orthorhombic Ga$_{3}$Mn$_{5}$ (#65) by r2SCAN+DMFT at 600 K with a fixed double counting => daylight transmittance of a metal's 10 nm film by DMFT 22 %, paramagnet's gap in DMFT's optics 0.0 eV, weight of the conductivity under 0.5 eV by DMFT, as a share of the bands' 45 %, absorption coefficient at 5000 nm by DMFT 21.7 per μm, reflectance at 5000 nm by DMFT 79 %, solar absorptance of a flat surface by DMFT 42.7 %